DFT (PBE) gives WTa$_5$N$_6$ (space group C2/m) a unit cell volume (Z = 2) of 259.1 Å³.
HISS+SOC predicts that Ag$_2$In$_2$Te$_3$Se (space group C2) has a unit cell volume of 515.1 Å³ and a number of formula units Z of 2.
r2SCAN meta-GGA predicts that LiBaN (space group P4$_2$/mmc) has a unit-cell volume of 123.5 Å³ and a number of atoms in the cell of 6.
RPBE gives B2 CoFe (space group Pm-3m) a cell volume V of 23.74 Å³ and a number of formula units Z of 1.
HSE03 predicts that Ca2GdIr (space group Cmcm) has a volume of the unit cell of 481.8 Å³, a number of atoms in the cell of 16 and a volume per atom of 30.11 Å³.
r2SCAN meta-GGA predicts that Mo$_2$Ru (space group P-3m1) has a cell volume (Z = 2) of 90.25 Å³.
DFT (PBEsol) gives ZrIrBi (space group F-43m) a unit cell volume (12 atoms) of 262.7 Å³ and a volume per atom of 21.89 Å³.
r²SCAN+SOC gives Ta3WMo2 (space group Cmmm) a volume of the conventional unit cell of 200.5 Å³, a number of formula units Z of 2 and a volume per atom of 16.71 Å³.
r²SCAN+rVV10 predicts that Rb$_2$Sc$_2$InTe$_6$ (space group C2/m) has a volume of the conventional unit cell (Z = 2) of 793.8 Å³ and a volume per atom of 36.08 Å³.
r2SCAN meta-GGA gives Hf$_6$CN$_5$ (space group C2/m) a cell volume V of 281.5 Å³ and a number of atoms in the cell of 24.
DFT (PBE) gives HfCrN (space group Cmmm) a unit cell volume of 150.1 Å³, a number of formula units Z of 4 and a volume per atom of 12.51 Å³.
r2SCAN meta-GGA predicts that VNi$_5$As (space group P4/mmm) has a unit cell volume of 83.96 Å³ and a number of atoms in the cell of 7.
revPBE+D3(BJ) gives w-boron arsenide a unit cell volume of 53.00 Å³ and a number of atoms in the cell of 4.
r²SCAN+U gives Pu$_2$NaCs$_3$Cl$_9$ (space group P$\bar{3}$m1) a conventional cell volume of 505.5 Å³ and a number of atoms in the cell of 15.
r2SCAN meta-GGA gives Cu2TeS (space group Pca21) a cell volume (16 atoms) of 297.0 Å³.
r²SCAN+rVV10 gives Zn$_2$In$_2$Se$_5$ (space group Pc) a cell volume (Z = 4) of 915.8 Å³.
PET-OMat-S (machine-learned potential) predicts that TaMn$_2$Ga (space group P4/mmm) has a cell volume (Z = 1) of 54.44 Å³.
r²SCAN+SOC gives NiAg2Zn3 (space group P4/mmm) a conventional cell volume of 85.25 Å³ and a number of atoms in the cell of 6.
r²SCAN+rVV10 gives K$_3$TlS$_3$ (space group C2/m) a unit-cell volume of 861.6 Å³ and a number of atoms in the cell of 28.
DFT (PBEsol) predicts that Ca$_3$ScTi$_2$O$_9$ (space group P-3m1) has a unit cell volume (15 atoms) of 180.3 Å³.
DFT (PBE) gives KCs$_3$BrICl$_2$ (space group P4/mmm) a volume of the unit cell of 384.7 Å³ and a number of formula units Z of 1.
r²SCAN+rVV10 predicts that UO$_2$Br$_2$ (uranyl bromide) (space group Pmna) has a volume of the conventional unit cell of 251.9 Å³ and a number of atoms in the cell of 10.
r2SCAN meta-GGA predicts that Pt$_2$In (space group P-1) has a unit cell volume of 100.3 Å³ and a number of formula units Z of 2.
PET-OMAD-S (machine-learned potential) predicts that Sr$_2$SnO$_4$ (strontium orthostannate) (space group P4$_2$/ncm) has a conventional cell volume (Z = 4) of 413.7 Å³.